When monoclinic GaPTe$_{2}$Y$_{4}$ (P2/m) is calculated with r2SCAN+rVV10, the V$_{zz}$(Ga) is 5.97 ×10²¹ V/m², the (V$_{xx}$ − V$_{yy}$)/V$_{zz}$ at the Ga site is 0.13, the magnitude of the Ga quadrupole coupling constant is 24.7 MHz, the highest NQR transition frequency for Ga is 12.4 MHz, the V$_{zz}$(P) is 0.63 ×10²¹ V/m² and the (V$_{xx}$ − V$_{yy}$)/V$_{zz}$ at the P site is 0.14.

When tetragonal Ge$_{2}$Ir$_{2}$Pr (P4/nmm) is calculated with DFT (r2SCAN), the Im ε$_{inter}$ at ħω = 3 eV is 11 and the Im ε$_{inter}$ at ħω = 5 eV is 9.0.

We ran DFT (r2SCAN) on triclinic Cl$_{2}$O$_{3}$RbSeY (P$\bar{1}$) and found that its C45 is -0.7 GPa, its C46 is 3.3 GPa and its C56 is -0.7 GPa.

When SrCaZnGa (Amm2) is calculated with PET-OMat-S (machine-learned potential) (remark: doubtful: it relaxed to a cell whose proportions differ from the given one's by over 8%), the softest optical mode frequency at q = 0 (negative if unstable) is 88.39 1/cm.

We ran r2SCAN+SOC on tetragonal F$_{2}$OPd$_{2}$ (I4$_{1}$/amd) (remark: The undoped crystal's own electrons and holes change the coefficient by 10 μV/K or more up to 10¹⁹ per cm³ at 900 K, and the second set's often at heavier doping and lower temperature too. Those values, of which some even have their sign reversed, hang on the gap, and on giving electrons and holes the same relaxation time. r2SCAN usually makes a gap too narrow. HSE06 gives these bands a gap of 2.87 eV; The holes are so heavy that they may hop rather than move in bands, which the calculation assumes) and found that its 600 K thermoelectric power (TEP) without doping is -559 μV/K and its 900 K thermoelectric power (TEP) without doping is -442 μV/K.

When Fr2Rb3IO6 (C2/m) is calculated with r2SCAN shifted to the HSE06 gap, the photon energy at which the direct absorption coefficient reaches 1 μm⁻¹ is 3.90 eV, the theoretical E$_{onset}$ − E$_{g}$ is 0.81 eV, the photon energy at which the direct absorption coefficient reaches 10 μm⁻¹ is 4.96 eV, the direct contribution to the absorption coefficient at 589 nm is 0.00 per μm and the ideal solar cell efficiency η (thickness L = 0.5 μm, direct absorption) is 0.4 %.

We ran DFT (r2SCAN) on Ba3Zr2O7 (I4/mmm) and found that its atomic volume is 16 Å³ per atom.

We ran r2SCAN shifted to the HSE06 gap on Rb2BaCu2H6 (C2/m) and found that its refractive index at 589 nm for light polarized at 46° to a is 1.98, its b-axis refractive index at 589 nm is 2.04 and its principal index of refraction at λ = 589 nm with vibration direction 23° from c is 2.06.

We ran r2SCAN+U+rVV10 on monoclinic Cl$_{7}$CsTi$_{2}$ (P2$_{1}$/m) and found that its electron DOS effective mass is 11 m_0, its effective DOS N$_{c}$ (T = 300 K) is 9.6e+20 per cm³, its ΔE to next CB (same spin) is 0.11 eV, its hole density-of-states effective mass is 26 m_0, its VB effective density of states at 300 K is 3.3e+21 per cm³ and its energy separation to the next valence band of the same spin is 0.01 eV.

We ran DFT (r2SCAN) on Sr2Pd2Pt (Immm) (remark: metallic, and in good metals electrons carry most of the heat) and found that its Pugh ratio (K/G) is 2.65, its speed of longitudinal sound waves is 3.68 km s⁻¹, its shear wave velocity is 1.84 km s⁻¹, its mean sound velocity v$_{m}$ is 2.07 km s⁻¹, its Θ$_{D}$ is 216 K and its minimal lattice thermal conductivity (k$_{min}$) is 0.50 W/mK.

When Fe6Zn2Al (C2/m) is calculated with DFT (r2SCAN), the V$_{zz}$(Zn) is -1.86 ×10²¹ V/m², the (V$_{xx}$ − V$_{yy}$)/V$_{zz}$ at the Zn site is 0.50, the magnitude of the Zn quadrupole coupling constant is 5.48 MHz, the highest NQR transition frequency for Zn is 1.57 MHz, the V$_{zz}$(Al) is -1.53 ×10²¹ V/m² and the (V$_{xx}$ − V$_{yy}$)/V$_{zz}$ at the Al site is 0.03.

We ran r2SCAN+rVV10 on a-GaInZnO$_{x}$ (Ga:In:Zn = 55:23:22) (remark: a learned potential made the glass) and found that its high-frequency dielectric constant is 3.89 and its static relative permittivity is 13.5.